| compound | symmetry | system | experiment | functional | remark | result |
|---|---|---|---|---|---|---|
| Hf6CoSi2 | P-62m | - | - | r2SCAN | - | main component Vzz of the EFG tensor at Co 10.2 ×10²¹ V/m²; ηQ(Co) 0.00; Co quadrupolar coupling constant CQ (absolute value) 103 MHz; highest NQR transition frequency for Co 22.1 MHz; main component Vzz of the EFG tensor at Si 2.63 ×10²¹ V/m²; ηQ(Si) 0.00 |
| tetragonal ordered Mg0.5Hg0.25Cd0.25S | I-42m, tetragonal | magnesium on the cadmium site (MgCd), optimal growth conditions for forming the defect | - | r2SCAN with HSE06 band edges | further charges may be stable | formation energy in the +2 charge state with the Fermi level at the valence band maximum -0.08 eV; formation energy in the 0 charge state with the Fermi level at the valence band maximum 0.02 eV |
| rhombohedral Ta7Pd6 | R-3m, rhombohedral | lattice parameters set to Ta7Ag6 values | - | PBEsol | - | electronic DOS in a window of about ±0.4 eV centered on the Fermi energy 0.918 states/eV per atom |
| Ni8Al2Si | C2/m | - | - | r2SCAN | - | interband contribution to ε2 at 3 eV 8.2; interband contribution to ε2 at 5 eV 8.2 |
| rhombohedral BaCaMgH6 | R3, rhombohedral | - | - | r2SCAN+U ΔSCF, scaled to measurement | in a strongly distorted host | estimated E_abs (Ce³⁺, lowest 4f→5d) 2.23 eV |
| tetragonal Cs3AuF6 | P4/mnc, tetragonal | - | - | r2SCAN shifted to the HSE06 gap | - | index of refraction at 589 nm for light polarized perpendicular to the c-axis 1.61; refractive index for 589 nm light polarised parallel to the c-axis 1.52 |
| SrCaSi(100) [Pnma]/ZrO2(110) [Fm-3m] stack, coincidence cell 2 | - | - | - | r2SCAN+rVV10 with HSE06 band edges | - | valence band offset ΔEv (positive if lower in ZrO2) 3.85 eV; conduction band offset ΔEc (positive if lower in ZrO2) -0.304 eV |
| rhombohedral Ca2CoPt3 | R-3m, rhombohedral | - | - | SCAN+rVV10 | not the ground state | magnetization M 0.3 μ_B/atom |
| Ti2CoAg | P4/mmm | - | - | r2SCAN | - | average Bader charge of Ti 1.17 e; average Bader charge of Co -1.42 e; average Bader charge of Ag -0.93 e |
| trigonal Mn2Al2Ge | P-3m1, trigonal | - | - | HSE06 | doubtful | lowest optical-branch frequency at the BZ center (negative for an imaginary mode) 100.1 cm⁻¹ |
| Ag2CdSiSe3Te | Cm | - | - | r2SCAN+D3(BJ) | - | calculated VBM–CBM gap 0.6 eV |
| monoclinic Tl4BiF7 | C2/m, monoclinic | - | - | HSE06 | - | calculated minimum direct band gap 3.97 eV; calculated band gap in the presence of spin-orbit coupling 3.56 eV; calculated minimum vertical band gap in the presence of SOC 3.68 eV |
| tetragonal Ca2MgPt4Al3 | P-4m2, tetragonal | lead atom occupying a magnesium lattice site (PbMg), 1 out of 4 | - | r2SCAN+SOC | - | electronic DOS in a window of about ±0.4 eV centered on the Fermi energy 0.431 states/eV per atom |
| rhombohedral Mo2GaC | R3m, rhombohedral | - | - | PBEsol | doubtful | ρ × λ parallel to the c axis 20.21 10⁻¹⁶ Ω m² |
| zinc-blende ZnSe | F-43m | Al on Zn's site | ZnSe (F-43m): defect level below the conduction band 26.3 meV (for Al, donor, Zn site), defect level below the conduction band 26 meV (for Al, donor, cation site) | r2SCAN with HSE06 band edges | - | charge-state transition level (+1/0) referenced to the VBM 2.40 eV; charge-state transition level (+1/0) under the CBM 0.02 eV |
| monoclinic Cu2NiF6 | C2/c, monoclinic | - | - | r2SCAN+U | - | me* at 17° from the (100) plane normal 3.1 m₀; electron effective mass along [010] 4.7 m₀; electron mass 17° off the c-axis 12 m₀ |